formula	symmetry	functional	unit cell volume (Z = 4) [Å³]
InN2Y	I41/amd	MACE-MPA-0 (machine-learned potential)	223.2